At the r²SCAN+rVV10 shifted to the HSE06 gap level, KReO2F4 (P-421m) shows a long-wavelength refractive index of 1.63, an ion-clamped dielectric constant of 2.66, a n at 589 nm of 1.66, a long-wavelength Δn of 0.016, a birefringence (λ = 589 nm) of 0.019 and an Abbe number V_d of 32. According to r²SCAN+U shifted to the HSE06 gap, MnTi2(PO4)3 (R-3c, No. 167) has a long-wavelength refractive index of 2.95, an ion-clamped dielectric constant of 8.69, a n at 589 nm of 1.76, a long-wavelength Δn of 2.492, a birefringence (λ = 589 nm) of 0.321 and a direct absorption edge (α = 1 μm⁻¹) of 0.42 eV. At the r²SCAN+U shifted to the HSE06 gap level, orthorhombic K2Co2(SO4)3 shows a long-wavelength refractive index of 1.63, an ion-clamped dielectric constant of 2.65, a n at 589 nm of 1.64, a long-wavelength Δn of 0.001, a birefringence (λ = 589 nm) of 0.001 and an Abbe number V_d of 66. According to r²SCAN+rVV10 shifted to the HSE06 gap, CsNbOBr4 (C2, No. 5) has a long-wavelength refractive index of 2.08, an ion-clamped dielectric constant of 4.34, a n at 589 nm of 2.23, a long-wavelength Δn of 0.234, a birefringence (λ = 589 nm) of 0.386 and an Abbe number V_d of 7.0. According to r²SCAN+rVV10 shifted to the HSE06 gap, HfSiTe4 (Cmc2_1, No. 36) has a long-wavelength refractive index of 3.57, an ion-clamped dielectric constant of 12.8, a n at 589 nm of 4.14, a long-wavelength Δn of 0.498, a birefringence (λ = 589 nm) of 0.534 and a direct absorption edge (α = 1 μm⁻¹) of 1.29 eV. According to r²SCAN+rVV10 shifted to the HSE06 gap, Rb2OsBr6 (I4/mmm) has a long-wavelength refractive index of 2.07, an ion-clamped dielectric constant of 4.29, a n at 589 nm of 2.29, a long-wavelength Δn of 0.115, a birefringence (λ = 589 nm) of 0.250 and a direct absorption edge (α = 1 μm⁻¹) of 2.58 eV. According to r²SCAN shifted to the HSE06 gap, KLiReF6 (P-31c, No. 163) has a long-wavelength refractive index of 1.46, an ion-clamped dielectric constant of 2.13, a n at 589 nm of 1.47, a long-wavelength Δn of 0.013, a birefringence (λ = 589 nm) of 0.013 and an Abbe number V_d of 71. According to r²SCAN+rVV10 shifted to the HSE06 gap, FrZnCmTe3 (Cmcm, No. 63) has a long-wavelength refractive index of 2.56, an ion-clamped dielectric constant of 6.55, a n at 589 nm of 2.86, a long-wavelength Δn of 0.171, a birefringence (λ = 589 nm) of 0.279 and a direct absorption edge (α = 1 μm⁻¹) of 2.43 eV. At the r²SCAN+U+rVV10 shifted to the HSE06 gap level, PbInCrCl6 (P312, No. 149) shows a long-wavelength refractive index of 2.06, an ion-clamped dielectric constant of 4.25, a n at 589 nm of 2.27, a long-wavelength Δn of 0.036, a birefringence (λ = 589 nm) of 0.009 and a direct absorption edge (α = 1 μm⁻¹) of 2.46 eV. According to r²SCAN shifted to the HSE06 gap, barium hexafluorozirconate (P2_1/c, No. 14) has a long-wavelength refractive index of 1.57, an ion-clamped dielectric constant of 2.46, a n at 589 nm of 1.58, a long-wavelength Δn of 0.022, a birefringence (λ = 589 nm) of 0.023 and an Abbe number V_d of 86. According to r²SCAN+rVV10 shifted to the HSE06 gap, C2H6BaN8O4 (C2/c, No. 15) has a long-wavelength refractive index of 1.71, an ion-clamped dielectric constant of 2.93, a n at 589 nm of 1.74, a long-wavelength Δn of 0.251, a birefringence (λ = 589 nm) of 0.267 and an Abbe number V_d of 42. According to r²SCAN shifted to the HSE06 gap, Li3Tm3ZrSe8 (R-3m, No. 166) has a long-wavelength refractive index of 2.57, an ion-clamped dielectric constant of 6.60, a n at 589 nm of 2.90, a long-wavelength Δn of 0.185, a birefringence (λ = 589 nm) of 0.344 and a direct absorption edge (α = 1 μm⁻¹) of 2.13 eV. According to r²SCAN+rVV10 shifted to the HSE06 gap, BaLaS2F (P4/nmm, No. 129) has a long-wavelength refractive index of 2.18, an ion-clamped dielectric constant of 4.75, a n at 589 nm of 2.28, a long-wavelength Δn of 0.113, a birefringence (λ = 589 nm) of 0.146 and a direct absorption edge (α = 1 μm⁻¹) of 3.01 eV. At the r²SCAN+rVV10 shifted to the HSE06 gap level, C6H4Cl2N2Ni (Pnma, No. 62) shows a long-wavelength refractive index of 1.80, an ion-clamped dielectric constant of 3.25, a n at 589 nm of 1.85, a long-wavelength Δn of 0.318, a birefringence (λ = 589 nm) of 0.349 and an Abbe number V_d of 25. At the r²SCAN shifted to the HSE06 gap level, Rb2BeO2 (C2/m, No. 12) shows a long-wavelength refractive index of 1.61, an ion-clamped dielectric constant of 2.59, a n at 589 nm of 1.63, a long-wavelength Δn of 0.045, a birefringence (λ = 589 nm) of 0.056 and an Abbe number V_d of 34. According to r²SCAN+rVV10 shifted to the HSE06 gap, TlErMgBr6 (P-31c, No. 163) has a long-wavelength refractive index of 1.89, an ion-clamped dielectric constant of 3.59, a n at 589 nm of 1.95, a long-wavelength Δn of 0.000, a birefringence (λ = 589 nm) of 0.001 and an Abbe number V_d of 24. At the r²SCAN shifted to the HSE06 gap level, K3YSc2S6 (C2/m) shows a long-wavelength refractive index of 2.21, an ion-clamped dielectric constant of 4.89, a n at 589 nm of 2.33, a long-wavelength Δn of 0.124, a birefringence (λ = 589 nm) of 0.164 and an Abbe number V_d of 13. According to r²SCAN+rVV10 shifted to the HSE06 gap, C14H16CuF6N8O6S2 (P-1, No. 2) has a long-wavelength refractive index of 1.61, an ion-clamped dielectric constant of 2.59, a n at 589 nm of 1.63, a long-wavelength Δn of 0.102, a birefringence (λ = 589 nm) of 0.107 and an Abbe number V_d of 49. At the r²SCAN+rVV10 shifted to the HSE06 gap level, LiPaBr6 (C2/m, No. 12) shows a long-wavelength refractive index of 1.97, an ion-clamped dielectric constant of 3.89, a n at 589 nm of 2.05, a long-wavelength Δn of 0.048, a birefringence (λ = 589 nm) of 0.063 and an Abbe number V_d of 15. According to r²SCAN+rVV10 shifted to the HSE06 gap, NaReCl6 (C2/m) has a long-wavelength refractive index of 2.59, an ion-clamped dielectric constant of 6.71, a n at 589 nm of 2.04, a long-wavelength Δn of 0.936, a birefringence (λ = 589 nm) of 0.722 and a direct absorption edge (α = 1 μm⁻¹) of 1.09 eV. At the r²SCAN+U shifted to the HSE06 gap level, YCrF7 (P2_1/c, No. 14) shows a long-wavelength refractive index of 1.60, an ion-clamped dielectric constant of 2.55, a n at 589 nm of 1.63, a long-wavelength Δn of 0.075, a birefringence (λ = 589 nm) of 0.090 and an Abbe number V_d of 24. At the r²SCAN+U shifted to the HSE06 gap level, manganese metasilicate clinopyroxene shows a long-wavelength refractive index of 1.72, an ion-clamped dielectric constant of 2.95, a n at 589 nm of 1.74, a long-wavelength Δn of 0.029, a birefringence (λ = 589 nm) of 0.030 and an Abbe number V_d of 56. As measured, MnSiO3 (rhodonite, P-1) has a refractive index of 1.72 (single crystal, at 589 nm, mean of the principal indices) and a size of the birefringence of 0.013 (single crystal, at 589 nm). According to r²SCAN+rVV10 shifted to the HSE06 gap, Cs2CuScCl6 (Fm-3m, No. 225) has a long-wavelength refractive index of 1.86, an ion-clamped dielectric constant of 3.44, a n at 589 nm of 1.90, an Abbe number V_d of 25, a direct absorption edge (α = 1 μm⁻¹) of 3.81 eV and a computed absorption onset energy minus bandgap of 0.07 eV. According to r²SCAN+rVV10 shifted to the HSE06 gap, Cs3SrSn2Br9 (P-3m1, No. 164) has a long-wavelength refractive index of 1.99, an ion-clamped dielectric constant of 3.96, a n at 589 nm of 2.14, a long-wavelength Δn of 0.009, a birefringence (λ = 589 nm) of 0.015 and a direct absorption edge (α = 1 μm⁻¹) of 2.69 eV. According to r²SCAN shifted to the HSE06 gap, Zr3Pt3Sb4 (I-43d, No. 220) has a long-wavelength refractive index of 4.92, an ion-clamped dielectric constant of 24.2, a n at 589 nm of 5.42, a direct absorption edge (α = 1 μm⁻¹) of 1.38 eV, a computed absorption onset energy minus bandgap of 0.28 eV and a direct absorption edge (α = 10 μm⁻¹) of 1.46 eV. According to r²SCAN shifted to the HSE06 gap + spin-orbit coupling, Ra3SrTe4 (Cmmm, No. 65) has a long-wavelength refractive index of 2.30, an ion-clamped dielectric constant of 5.30, a n at 589 nm of 2.51, a long-wavelength Δn of 0.004, a birefringence (λ = 589 nm) of 0.007 and a direct absorption edge (α = 1 μm⁻¹) of 2.45 eV. According to r²SCAN shifted to the HSE06 gap + spin-orbit coupling, bismuthinite (bismuth(III) sulfide) has a long-wavelength refractive index of 3.62, an ion-clamped dielectric constant of 13.1, a n at 589 nm of 4.67, a long-wavelength Δn of 0.369, a birefringence (λ = 589 nm) of 0.973 and a direct absorption edge (α = 1 μm⁻¹) of 1.55 eV. Experiment gives Bi2S3 (Pnma) an electronic permittivity of 10.9 (orthorhombic). According to r²SCAN+rVV10 shifted to the HSE06 gap, SnP2H8Br6 (Fm-3m, No. 225) has a long-wavelength refractive index of 1.92, an ion-clamped dielectric constant of 3.69, a n at 589 nm of 2.00, a direct absorption edge (α = 1 μm⁻¹) of 2.74 eV, a computed absorption onset energy minus bandgap of 0.36 eV and a direct absorption edge (α = 10 μm⁻¹) of 3.74 eV. At the r²SCAN+rVV10 shifted to the HSE06 gap level, C10H9Mo2N3O8 (P-1, No. 2) shows a long-wavelength refractive index of 1.94, an ion-clamped dielectric constant of 3.76, a n at 589 nm of 2.01, a long-wavelength Δn of 0.332, a birefringence (λ = 589 nm) of 0.391 and an Abbe number V_d of 17. At the r²SCAN+rVV10 shifted to the HSE06 gap level, Cs2InSb (Amm2, No. 38) shows a long-wavelength refractive index of 3.01, an ion-clamped dielectric constant of 9.08, a n at 589 nm of 3.17, a long-wavelength Δn of 0.852, a birefringence (λ = 589 nm) of 1.773 and a direct absorption edge (α = 1 μm⁻¹) of 0.60 eV. At the r²SCAN+rVV10 shifted to the HSE06 gap level, C32H30N4O10 (P-1, No. 2) shows a long-wavelength refractive index of 1.80, an ion-clamped dielectric constant of 3.26, a n at 589 nm of 1.88, a long-wavelength Δn of 0.434, a birefringence (λ = 589 nm) of 0.531 and an Abbe number V_d of 14. According to r²SCAN+U shifted to the HSE06 gap, BaSnVF6 (P1, No. 1) has a long-wavelength refractive index of 1.70, an ion-clamped dielectric constant of 2.88, a n at 589 nm of 1.73, a long-wavelength Δn of 0.046, a birefringence (λ = 589 nm) of 0.050 and an Abbe number V_d of 29.